Computed values

According to r²SCAN+rVV10, triclinic Br₈Hg₂Ru (P1̄) has an energy above hull of 19 meV/atom, a cohesive energy of 2.25 eV/atom, a density of 5.76 g/cm³ and a formation energy with spin-orbit coupling of -0.429 eV/atom.
At the r²SCAN+rVV10 level, tetragonal C₂₀H₂₄Cl₂N₈Ru (I4) shows an energy above hull of 194 meV/atom, a cohesive energy of 4.79 eV/atom and a density of 1.67 g/cm³.
According to r²SCAN, trigonal CaCuF₆Na (P3̄1c) has an energy above hull of 33 meV/atom, a cohesive energy of 4.19 eV/atom and a density of 3.31 g/cm³.
At the r²SCAN+rVV10 level, orthorhombic Cs₃O₂Tl (Pmmn) shows an energy above hull of 0.0 meV/atom, a cohesive energy of 2.92 eV/atom, a density of 5.70 g/cm³ and a formation energy with spin-orbit coupling of -1.189 eV/atom.
At the r²SCAN+rVV10 level, triclinic C₉H₁₁N₃O₂S (P1̄) shows an energy above hull of 226 meV/atom, a cohesive energy of 4.73 eV/atom and a density of 1.56 g/cm³.
At the r²SCAN level, tetragonal Cd₂OTe (I4̄2d) shows an energy above hull of 125 meV/atom, a cohesive energy of 2.60 eV/atom, a density of 6.43 g/cm³ and a formation energy with spin-orbit coupling of -0.783 eV/atom.
At the r²SCAN level, monoclinic CsMgO₄P (P2₁/c) shows an energy above hull of 0.0 meV/atom, a cohesive energy of 5.18 eV/atom and a density of 3.50 g/cm³.
According to r²SCAN+rVV10, monoclinic Br₄GaInNa₂ (P2/m) has an energy above hull of 90 meV/atom, a cohesive energy of 2.90 eV/atom and a density of 3.91 g/cm³.
According to r²SCAN, hexagonal BeNa₆S₄ (P6₃mc) has an energy above hull of 5 meV/atom, a cohesive energy of 3.28 eV/atom and a density of 2.06 g/cm³.
According to r²SCAN+U, Ba2NiTeO6 (Fm-3m) has an energy above hull of 6 meV/atom, a density of 6.91 g/cm³ and a formation energy with spin-orbit coupling of -2.190 eV/atom.
At the r²SCAN level, CsTlBeF4 (P21/m) shows an energy above hull of 15 meV/atom, a cohesive energy of 4.40 eV/atom, a density of 5.49 g/cm³ and a formation energy with spin-orbit coupling of -2.933 eV/atom.
At the r²SCAN level, monoclinic In₂K₃O₆Pd (C2/m) shows an energy above hull of 50 meV/atom, a cohesive energy of 3.88 eV/atom and a density of 5.37 g/cm³.
According to r²SCAN+U+rVV10, monoclinic CoIO₂Sb (P2₁/m) has an energy above hull of 74 meV/atom, a density of 5.57 g/cm³ and a formation energy with spin-orbit coupling of -1.027 eV/atom.
At the r²SCAN level, layered perovskite LaNaO₄Ti shows an energy above hull of 2 meV/atom, a cohesive energy of 6.25 eV/atom and a density of 4.91 g/cm³.
According to r²SCAN, orthorhombic PtSeSn (Pca2₁) has an energy above hull of 0.0 meV/atom, a cohesive energy of 4.46 eV/atom, a density of 10.35 g/cm³ and a formation energy with spin-orbit coupling of -0.621 eV/atom.
According to r²SCAN+rVV10, triclinic Cs₂PS₅ (P1̄) has an energy above hull of 0.0 meV/atom, a cohesive energy of 3.48 eV/atom and a density of 3.11 g/cm³.
At the r²SCAN+rVV10 level, monoclinic C₇H₂Ag₂O₆ (C2/c) shows an energy above hull of 276 meV/atom, a cohesive energy of 5.35 eV/atom and a density of 3.71 g/cm³.
At the r²SCAN level, tetragonal Cl₅H₄K (I4₁/a) shows an energy above hull of 6 meV/atom, a cohesive energy of 2.59 eV/atom and a density of 1.49 g/cm³.
According to r²SCAN, K2ZnGe2O6 (C2221) has an energy above hull of 0.0 meV/atom, a cohesive energy of 4.45 eV/atom and a density of 3.78 g/cm³.
At the r²SCAN+rVV10 level, GaTeI (Pmn21) shows an energy above hull of 0.0 meV/atom, a cohesive energy of 2.82 eV/atom, a density of 5.15 g/cm³ and a formation energy with spin-orbit coupling of -0.484 eV/atom. As measured, GaTeI (phase not stated) has a density of 4.75 g/cm³.
According to r²SCAN, orthorhombic H₂O₆STh (Pnma) has an energy above hull of 0.0 meV/atom, a cohesive energy of 5.26 eV/atom, a density of 4.75 g/cm³ and a formation energy with spin-orbit coupling of -2.202 eV/atom.
According to r²SCAN+U, FrZnNiF6 (Imma) has an energy above hull of 1 meV/atom, a density of 5.65 g/cm³ and a formation energy with spin-orbit coupling of -2.445 eV/atom.
At the r²SCAN+rVV10 level, orthorhombic Cs₂GaScSe₄ (Fddd) shows an energy above hull of 71 meV/atom, a cohesive energy of 3.91 eV/atom and a density of 4.12 g/cm³.
According to r²SCAN, orthorhombic F₂IPbRb (Cmcm) has an energy above hull of 0.0 meV/atom, a cohesive energy of 3.55 eV/atom, a density of 5.69 g/cm³ and a formation energy with spin-orbit coupling of -2.164 eV/atom.